Calculated properties

- barium copper oxide (BaCu₂O₄) (space group I4₁/a): r2SCAN+U magnetic moment 0.0 μB/atom
- antifluorite Li₂S (space group Fm-3m), (110) facet, film 12.0 angstroms in thickness: MACE-MPA-0 (machine-learned potential) γ_surf 0.5 J/m^2
- SrAg6Al4Ge2O12 (space group Cm): r2SCAN, from the optical spectrum plasma frequency of the Drude term 3.66 eV
- Bi₀.₇₅Gd₀.₂₅VO₄ (space group I4₁/amd), random solid solution: r²SCAN average magnitude of the local Gd spin moment (atomic spheres) 6.88 μ_B